Compound, Symmetry, System, Functional, Result
MgHg(SO₄)₂, C2/m, -, r²SCAN, electron DOS effective mass 0.90 m_e; effective conduction band density of states (300 K) 2.1e+19 cm⁻³; splitting between the lowest and second-lowest conduction bands 4.09 eV; m_h* 2.2 m_e; hole density-of-states effective mass 2.3 m_e; 300 K effective density of valence-band states N_V 8.9e+19 cm⁻³
Ba₂RhPtGa₆ intermetallic, R3̄m, -, r²SCAN, rigidity modulus 40.6 GPa; Young modulus 104 GPa; Poisson ratio (ν) 0.28; theoretical density 7.42 g/cc; incompressibility K 78.5 GPa; universal anisotropy index (5G_V/G_R + K_V/K_R − 6) 1.0
Hf₄IrRh₃As₄ (hafnium iridium rhodium arsenide), P4̄3m, -, r²SCAN, harmonic mean of the directional hole effective masses 0.216 m_e; G_Hill 63.30 GPa; polycrystalline Young's modulus (Hill) 168.9 GPa; elastic stiffness constant C11 233.8 GPa; elastic stiffness constant C12 138.5 GPa
CaIn₂P₂ (calcium indium phosphide), P6₃/mmc, "point defect Se_P, at the chemical potential limit most favorable to the defect", r2SCAN with HSE06 band edges, "defect formation energy ΔH_D,q (q = +1, E_F = E_V) 0.74 eV"